Calculated properties

MgHgZn2TeSe3 (Cm) was studied in PBEsol, where its unit cell volume equals 418.7 Å³ and its number of atoms in the cell equals 16. Within HSE06, Ta2NbMo5 (I4/mmm) is found to have a unit cell volume of 259.2 Å³, a number of atoms in the cell of 16 and a volume per atom of 16.20 Å³. Within MACE-MPA-0+D3(BJ) (machine-learned potential), Mg3Ga3Si2SbO14 (P321) is found to have a unit cell volume (23 atoms) of 256.2 Å³. MnCuSb (P4/nmm) was studied in PBE, where its unit cell volume equals 97.38 Å³ and its number of atoms in the cell equals 6. Within r²SCAN, BaCd (Pm-3m) is found to have a unit cell volume of 76.64 Å³ and a number of formula units Z of 1. Within r²SCAN, KPt<sub>2</sub>Be<sub>2</sub> (I4/mmm) is found to have a unit cell volume (10 atoms) of 182.1 Å³. trigonal AgC<sub>2</sub>N<sub>3</sub> was studied in TM, where its unit cell volume (18 atoms) equals 234.2 Å³. Within PET-MAD-S 1.6 (machine-learned potential), PdCd (Pnma) is found to have a unit cell volume of 136.1 Å³ and a number of formula units Z of 4. Sn<sub>2</sub>Zn<sub>2</sub>S<sub>3</sub>Se (P3m1) was studied in r²SCAN, where its unit cell volume equals 217.7 Å³ and its number of atoms in the cell equals 8. Within PBEsol, CdSn<sub>4</sub>Te<sub>5</sub> (I4/m) is found to have a unit cell volume (Z = 2) of 603.7 Å³. Within r²SCAN, double perovskite La2NiRuO6 is found to have a unit cell volume of 246.2 Å³ and a number of formula units Z of 2. LaPd<sub>2</sub>Ge<sub>2</sub> (I4/mmm) was studied in r²SCAN, where its unit cell volume (Z = 2) equals 194.8 Å³. Within PBEsol, HfCo2BGe (I4mm) (remark: doubtful: it relaxed to a cell whose proportions differ from the given one's by over 8%) is found to have a unit cell volume of 118.8 Å³ and a number of atoms in the cell of 10. InF<sub>3</sub> (R-3c) was studied in r²SCAN+D3, where its unit cell volume (hexagonal axes) equals 343.7 Å³ and its number of formula units Z equals 6. BaOsIr<sub>5</sub>P<sub>2</sub> (P4/mmm) was studied in r²SCAN, where its unit cell volume equals 155.4 Å³, its number of formula units Z equals 1 and its volume per atom equals 17.27 Å³. Within r²SCAN+rVV10, Cs<sub>2</sub>Ge<sub>2</sub>O<sub>3</sub> (I2<sub>1</sub>3) is found to have a unit cell volume of 620.5 Å³ and a number of atoms in the cell of 28. Mn3Fe3Co2Pd2 (P4mm) was studied in PET-OMat-S (machine-learned potential), where its unit cell volume equals 127.4 Å³ and its number of atoms in the cell equals 10. Within MACE-MPA-0 (machine-learned potential), KAu<sub>2</sub>AsO<sub>4</sub> (I222) is found to have a unit cell volume of 301.0 Å³, a number of formula units Z of 2 and a volume per atom of 18.81 Å³. Within r²SCAN+D4, Zn<sub>2</sub>PN<sub>3</sub> (Cmc2<sub>1</sub>) is found to have a unit cell volume of 247.9 Å³ and a number of atoms in the cell of 24. Ca<sub>2</sub>Zr<sub>2</sub>N<sub>5</sub> (P4/mmm) was studied in LDA, where its unit cell volume equals 130.3 Å³, its number of atoms in the cell equals 9 and its volume per atom equals 14.48 Å³. Heusler LiPd<sub>2</sub>Ge was studied in PET-OMAD-S (machine-learned potential), where its unit cell volume equals 213.8 Å³ and its number of atoms in the cell equals 16. La<sub>2</sub>Ag<sub>3</sub>Pd (Pmm2) was studied in vdW-DF-cx, where its unit cell volume (Z = 1) equals 139.5 Å³. Within LDA, body-centered cubic Au is found to have a unit cell volume of 33.77 Å³, a number of atoms in the cell of 2 and a volume per atom of 16.89 Å³. Cs3RbO2 (R-3m) was studied in LDA, where its unit cell volume (hexagonal axes) equals 1073 Å³, its number of formula units Z equals 6 and its volume per atom equals 29.81 Å³. Within PET-MAD-S 1.6 (machine-learned potential), ScBi<sub>3</sub>Se<sub>2</sub>Te<sub>4</sub> (Imm2) is found to have a unit cell volume (Z = 2) of 626.5 Å³ and a volume per atom of 31.33 Å³. Within r²SCAN, Pd<sub>7</sub>In (Fm-3m) is found to have a unit cell volume of 492.8 Å³ and a number of formula units Z of 4. Cu<sub>4</sub>NbS<sub>4</sub>Cl (C2) was studied in r²SCAN+rVV10, where its unit cell volume equals 784.4 Å³ and its number of atoms in the cell equals 40. Within GAM, Sr<sub>3</sub>SnGe<sub>2</sub>F<sub>18</sub> (R32) is found to have a unit cell volume (hexagonal axes, 72 atoms) of 1181 Å³ and a volume per atom of 16.40 Å³. Fe2Ga (P63/mmc) was studied in r²SCAN, where its unit cell volume (6 atoms) equals 75.60 Å³. Zr<sub>6</sub>P<sub>2</sub>S (C2/m) was studied in r²SCAN, where its unit cell volume equals 349.9 Å³ and its number of formula units Z equals 2. Within r²SCAN+rVV10, La<sub>2</sub>AcTl (P4/mmm) is found to have a unit cell volume (Z = 2) of 268.6 Å³. Within PET-OMat-S (machine-learned potential), BeZn<sub>2</sub>Se<sub>3</sub> (P3m1) is found to have a unit cell volume of 129.2 Å³, a number of formula units Z of 1 and a volume per atom of 21.53 Å³.